DFT results

When FeMnTi2 (P4/mmm) is calculated with DFT (r2SCAN), the worst-axis resistivity scaling figure of merit ρ_0 × λ is 10.7 ×10⁻¹⁶ Ω m² and the degree of spin polarization of the current is -28 %.
We ran DFT-PBEsol on MoTa2Ti (P42/mmc) and found that its formation enthalpy is -0.05 eV per atom.
We ran hybrid DFT (HSE06) on Hg substituting for In in InGaP2 (R-3m) (1 in 8) (remark: doubtful: it includes the strain energy of another functional's geometry) and found that its substitution energy E_sub is 0.97 eV.
When CuAu-ordered AlGaN2 is calculated with DFT (r2SCAN), the elastic stiffness constant C11 is 407 GPa, the elastic stiffness constant C12 is 50.1 GPa, the elastic stiffness constant C13 is 158 GPa, the elastic stiffness constant C33 is 293 GPa, the elastic stiffness constant C44 is 175 GPa and the elastic stiffness constant C66 is 70.7 GPa.
We ran DFT (r2SCAN) on Ga3Cu3Pd (P63/m) and found that its L* value is 80, its color coordinate a* is 0.00, its b* (CIELAB color) is -3 and its C*_ab is 3.
We ran DFT (r2SCAN) on Pd3Ti2 (Cmcm) and found that its reflectivity (450 nm) is 47 %, its reflectivity (550 nm) is 49 %, its reflectivity (633 nm) is 46 % and its reflectivity (650 nm) is 46 %.
When Zn2PBr (I-42d) (under uniaxial strain of -1.5% in the [001] direction) is calculated with hybrid DFT (HSE06), the calculated band gap E_g is 2.85 eV.
We ran DFT (r2SCAN) on Cr2LiN3 (Cmcm) and found that its total magnetic moment per atom is 0.00 μB/atom.
When MgGe4V2O12 (P1) is calculated with r2SCAN+U, the Néel temperature T_N is 5.8 K, the molecular-field ordering temperature is 14 K, the Curie–Weiss temperature is -5.7 K, the spin-wave bandwidth is 3.9 meV, the spin-wave velocity v_sw (maximum) is 1.1 km s⁻¹ and the lowest magnon velocity is 0.68 km s⁻¹.
When La2Se3 (P21/m) (at T = 300 K) is calculated with r2SCAN+rVV10, the frequency below which phonons contribute 50% of κ_L is 45 1/cm and the frequency below which phonons contribute 90% of κ_L is 122 1/cm.
When NbCuSe2 (P21/m) is calculated with DFT (r2SCAN), the number of electrons in occupied 3d states per Cu atom is 9.7, the centre of gravity of the occupied Cu 3d states with respect to the Fermi energy is -2.84 eV, the number of electrons in occupied 4d states per Nb atom is 4.2, the centre of gravity of the occupied Nb 4d states with respect to the Fermi energy is -2.65 eV, the number of electrons in occupied 4p states per Se atom is 4.5 and the centre of gravity of the occupied Se 4p states with respect to the Fermi energy is -3.98 eV.
We ran r2SCAN+rVV10 shifted to the HSE06 gap on C6H8O6 (P21) and found that its long-wavelength refractive index is 1.61, its clamped-ion dielectric permittivity ε(∞) is 2.60, its RI at 589 nm is 1.63, its long-wavelength refractive-index anisotropy is 0.050, its birefringence Δn at 589 nm is 0.052 and its Abbe number is 74.
We ran DFT (r2SCAN) on ScMgZn11 (C2/m) and found that its Fermi-level density of states is 0.20 per eV per atom.
When AlIrRuHf (F-43m) is calculated with hybrid DFT (HSE06), the calculated smallest direct gap is 0.648 eV.
When Ag7CsS4 (P4/n) is calculated with DFT (r2SCAN), the average volume of cesium atoms by Bader partitioning is 35.4 Å^3, the average volume of silver atoms by Bader partitioning is 19.3 Å^3 and the average volume of sulfur atoms by Bader partitioning is 23.9 Å^3.
We ran DFT (r2SCAN) on Ce3La9N13 (R3) and found that its K_0 is 106 GPa.
We ran DD-RSH-CAM on a hydrogen interstitial in In4Bi3S10 (P-1) and found that its (+/−) transition level above the valence band is 1.44 eV and its (+/−) transition level below the conduction band is 0.19 eV.
When a hydrogen interstitial in Ca4LaO10B3 (Cm) (under the most favorable growth conditions for the defect) is calculated with r2SCAN with HSE06 band edges, the defect formation energy ΔH_D,q (q = +1, E_F = E_V) is -1.67 eV and the defect formation energy ΔH_D,q (q = -1, E_F = E_V) is 5.25 eV.
We ran DFT (r2SCAN) on Sr2CmO4 (Pbam) and found that its formation enthalpy is -3.05 eV per atom.
When ThAc3Cs3Se8 (R-3m) is calculated with r2SCAN+rVV10, the root-mean-square displacement of Cs along one axis at 298 K is 0.156 Å, the root-mean-square displacement of Ac along one axis at 298 K is 0.107 Å, the root-mean-square displacement of Th along one axis at 298 K is 0.099 Å and the root-mean-square displacement of Se along one axis at 298 K is 0.114 Å.
We ran DFT (r2SCAN) on In3RhNi2Mg3 (P-62m) and found that its plasma energy ħω_p is 4.62 eV, its Fermi velocity v_F (rms) is 5.58 ×10⁵ m/s, its ρλ is 14.0 ×10⁻¹⁶ Ω m², its lowest free-carrier plasma energy is 4.59 eV, its largest principal plasma frequency is 4.64 eV and its best-axis ρλ is 11.4 ×10⁻¹⁶ Ω m².
When Ge (Cmmm) is calculated with DFT-PBEsol, the average distance from each atom to its closest neighbor is 2.639 Å, the b-axis lattice constant is 4.878 Å, the length of lattice vector c is 2.639 Å and the mean radius of the first coordination shell around the germanium site is 2.870 Å.
We ran hybrid DFT (HSE06) on Sn2Ir2Mg (P-3m1) (remark: doubtful: it includes the strain energy of another functional's geometry) and found that its formation enthalpy is -0.42 eV per atom.
When AlSrLiF6 (P-31c) is calculated with DFT (r2SCAN), the average Li vibrational frequency ω_av is 370 1/cm, the average Sr vibrational frequency ω_av is 137 1/cm, the average Al vibrational frequency ω_av is 463 1/cm and the average F vibrational frequency ω_av is 306 1/cm.
We ran DFT-PBEsol on Pt4MnNb5 (P4/mmm) (with the lattice vectors of Nb5MnRh4) and found that its density of electronic states g(E) within roughly 0.2 eV on either side of the Fermi level is 0.864 states/eV per atom.
We ran DFT (r2SCAN) on the (110) facet of melilite-type Be2LiNa2F7 (top layer a half layer of Li, then 2 F, from the bulk band edges) and found that its surface electron affinity (EA) is 0.77 eV.
We ran DD-RSH-CAM on yavapaiite-type SrGeP2O8 (C2/m) and found that its calculated band gap E_g is 9.15 eV.
We ran r2SCAN+rVV10 on NaGeTe2 (P-1) and found that its G is 11 GPa and its E-modulus is 28 GPa.
When Cr8InGa (P4/n) (2 + 2 superlattice) is calculated with hybrid DFT (HSE06) (remark: doubtful: it includes the strain energy of another functional's geometry), the formation enthalpy is 1.00 eV per atom.
We ran hybrid DFT (HSE06) on Ir3Hf (Pm-3m) (sheared by +0.75% between the [001] and [110] axes) and found that its minimum optical phonon frequency ω_min at the Γ point (imaginary modes negative) is 139.8 1/cm.
We ran r2SCAN with HSE06 band edges on a fluorine atom occupying a selenium lattice site in Mg2GeSe4 (Pnma) (on the 8d position, fractional coordinates 0.17, 0.52, 0.25) and found that its number of unpaired electrons in the +1 charge state is 0.00, its number of unpaired electrons in the 0 charge state is 1 and its number of unpaired electrons in the -1 charge state is 0.00.
When InCdLaSr (F-43m) is calculated with r2SCAN+SOC, the volume is 31.8 Å^3/atom.